Calculated properties

Formula  Symmetry  Theory  Result
TlAu2Cs2  No. 15  r²SCAN  E above hull 46 meV per atom; E_coh 2.33 eV per atom; electronic density of states at the Fermi level N(EF) 0.35 per eV per atom; band-structure Sommerfeld coefficient γ_band 4.10 mJ/(mol K²); density ρ 7.87 g/cc; E_form (SOC) -0.252 eV per atom
Ru3NbP2  No. 26  r²SCAN  E above hull 5 meV per atom; E_coh 6.04 eV per atom; electronic density of states at the Fermi level N(EF) 0.60 per eV per atom; band-structure Sommerfeld coefficient γ_band 8.46 mJ/(mol K²); density ρ 9.30 g/cc